DFT results

We ran r²SCAN on Sr6CdHf(BO3)6 (R-3) and found that its first-neighbor distance r(B–O) is 1.36 Å, its first-neighbor distance r(Hf–O) is 2.06 Å, its first-neighbor distance r(Cd–O) is 2.34 Å and its first-neighbor distance r(Sr–O) is 2.48 Å. We ran DD-RSH-CAM on a N vacancy (V(N)) in thorium nitride bromide (No. 129) (remark: further charges may be stable) and found that its E(+2/+3) - E_VBM is 1.50 eV, its E_CBM - E(+2/+3) is 2.65 eV, its E(+1/+2) - E_VBM is 2.33 eV and its E_CBM - E(+1/+2) is 1.82 eV. We ran r2SCAN+U on Li₂NiSnP₂O₈ (No. 11) and found that its main component V_zz of the EFG tensor at Ni is -2.49 ×10²¹ V/m², its EFG asymmetry (Ni) is 0.18, its modulus of the nickel nuclear quadrupole coupling e²Qq/h is 9.77 MHz, its highest NQR transition frequency for Ni is 4.91 MHz, its main component V_zz of the EFG tensor at Sn is 3.91 ×10²¹ V/m² and its EFG asymmetry (Sn) is 0.74. When SnTe (Pnma) (+0.8% biaxial strain in the (100) plane) is calculated with r2SCAN-L, the computed bandgap energy is 0.5 eV. Experimentally, unstrained SnTe (rock salt) has a band gap of 0.18 eV (300 K, direct). We ran PBEsol on YCaB₄ (No. 191) and found that its lowest optical-branch frequency at the BZ center (negative for an imaginary mode) is 182.2 cm-1, its ρ_ph(300 K) in the ab plane is 19.46 micro-ohm cm, its phonon-limited resistivity along the c axis at room temperature is 96.35 micro-ohm cm, its e-ph coupling constant is 0.371 and its 300 K electron mean free path is 8.538 nm. We ran r2SCAN with HSE06 band edges on a Mn atom occupying a Na lattice site (Mn(Na)) in NaKS (No. 62) (at the chemical potential limit most favorable to the defect) (remark: further charges may be stable) and found that its defect formation energy of the +2 charge state for E_F at the valence band edge is -1.86 eV, its defect formation energy of the +1 charge state for E_F at the valence band edge is -1.87 eV and its defect formation energy of the 0 charge state for E_F at the valence band edge is 1.71 eV. When a neutral Si vacancy (V(Si)) in ScLaSi (No. 139) (silicon-rich environment) is calculated with r²SCAN, the defect formation energy without geometry optimisation is 3.08 eV and the change in total magnetic moment is 1.2 Bohr magnetons. When UBa₂K₃O₆ (No. 12) is calculated with r2SCAN+U, the first-neighbor distance r(U–O) is 2.18 Å, the first-neighbor distance r(Ba–O) is 2.68 Å and the first-neighbor distance r(K–O) is 2.72 Å. We ran r2SCAN+rVV10 on the dilute limit of Ni doping in graphite (carbon) (No. 194) (remark: it replaces C) and found that its solution energy relative to the elemental solute is 5.45 eV, its solution energy at the solubility limit is 5.45 eV and its solute misfit volume is 2.7 Å³ per solute atom. We ran r2SCAN+rVV10 on C₁₃H₁₃N₅O₆ (No. 2) and found that its first-neighbor distance r(H–N) is 1.02 Å, its first-neighbor distance r(C–H) is 1.08 Å, its first-neighbor distance r(C–O) is 1.23 Å, its first-neighbor distance r(O–N) is 1.23 Å, its first-neighbor distance r(C–N) is 1.34 Å and its first-neighbor distance r(C–C) is 1.38 Å. We ran r²SCAN on Mg5HfIr6 (Cmmm) and found that its lightness in the CIE L*a*b* color space is 77, its CIE 1976 a* coordinate is -1, its b* value is 2 and its C* (CIELAB color) is 2. We ran r²SCAN on IrRu₂Cr (No. 62) and found that its first-neighbor distance r(Ru–Ir) is 2.63 Å and its first-neighbor distance r(Cr–Ru) is 2.64 Å. When NpCs₃F₇ (No. 8) is calculated with r²SCAN, the net magnetization is 0.0 μ_B/atom. When Pd8Sn2As (P4/mmm) is calculated with r²SCAN, the lightness in the CIE L*a*b* color space is 84, the CIE 1976 a* coordinate is 0.00, the b* value is 4 and the C* (CIELAB color) is 4. We ran r2SCAN+U shifted to the HSE06 gap on CaVB₂O₆ (No. 2) and found that its computed energy difference ΔE (absorption onset minus band gap) is 0.32 eV, its threshold energy for direct absorption of 10 per micrometer is 4.24 eV, its α at 589 nm (direct transitions only) is 0.00 per μm and its maximum theoretical PV efficiency for a 0.5-micrometer-thick absorber (direct absorption only) is 3.8 %. We ran r²SCAN on Cr₅W₄V (No. 123) and found that its volume is 13 Å^3/atom.